Tb2O2Se in P-3m1 | hybrid DFT (HSE06) (remark: 4f levels left out) | computed band gap: 3.13 eV
ZrTa2Fe3 in P4/mmm, spins alternating (100) planes | r²SCAN+SOC | computed band gap: 0.00 eV
Mg2Pd3O8 in C2/m | DFT (r2SCAN) | computed least direct gap: 1.56 eV
Rb3Ca2BiO6 in C2/m | DFT (r2SCAN) | elastic constant (C11): 147 GPa | elastic constant (C12): 45.8 GPa | elastic constant (C13): 33.7 GPa | elastic constant (C22): 147 GPa | elastic constant (C23): 33.9 GPa | elastic constant (C33): 144 GPa
MgTi2Ni3 in P4/mmm | DFT (r2SCAN) | bulk modulus: 120 GPa
AsIrPd₅ in P4/mmm, tetragonal | SevenNet-0 (machine-learned potential) | lowest optical phonon at the zone centre (negative if imaginary): 65.68 cm⁻¹
HgZnTe2 in Pmc21 | r²SCAN+rVV10 and r²SCAN | elastic constant (C11): 70.6 GPa | elastic constant (C12): 37.6 GPa | elastic constant (C13): 28.6 GPa | elastic constant (C22): 72.5 GPa | elastic constant (C23): 30.2 GPa | elastic constant (C33): 89.8 GPa
Cr₃Li₄O₁₆Sn₂V₃ in P1, triclinic | r²SCAN+U | energy above hull: 10 meV/atom | density: 4.81 g/cm³ | formation energy with spin-orbit coupling: -2.342 eV/atom
C12H12CdN12 in P-1, (101) surface, ending in half a plane of N over C, half a plane of N and C, from the bulk band edges | r²SCAN+rVV10 | surface ionization energy: 6.61 eV
BiCs₂O₄Tl in I4̄, tetragonal | DFT (r2SCAN) | electron density of states mass: 1.9 m_e | effective density of conduction states at 300 K: 6.7e+19 per cm³ | distance to the next conduction band: 1.91 eV | hole mass: 1.1 m_e | hole density of states mass: 1.2 m_e | effective density of valence states at 300 K: 3.4e+19 per cm³
chalcopyrite silver aluminum sulfide, S vacancy defect (Vac_S), growth conditions most conducive to defect formation | r²SCAN with HSE06 band edges | formation energy with Fermi level in mid gap: 2.05 eV
B₁₂H₁₂U in P31c, trigonal | DFT (r2SCAN) | sizes of spin moments (with spin-orbit coupling, U): 2.87 μB
delafossite cuprous ferrite in R3̄m, rhombohedral, for T = 600 K | r²SCAN+U | lattice thermal conductivity (a): 7.1 W/(m K) | lattice thermal conductivity (b): 7.1 W/(m K) | lattice thermal conductivity (c): 14 W/(m K)
OSb₂Te₂ in C2/m, monoclinic | r²SCAN shifted to the HSE06 gap+SOC | refractive index at 589 nm (at 5° from a): 4.27 | refractive index at 589 nm (along b): 5.28 | refractive index at 589 nm (nearly perpendicular to the ab plane): 5.20
Ca₂LaSrTe₄(001) slab in P2/m, monoclinic, terminated by half a layer of SrCa, with 2 Te beneath | r²SCAN+rVV10 | surface energy: 0.95 J/m2
AuHf₂Ru in P4/mmm, tetragonal | DFT (r2SCAN) | resistivity times mean free path along worst axis: 12.0 ×10⁻¹⁶ Ω m²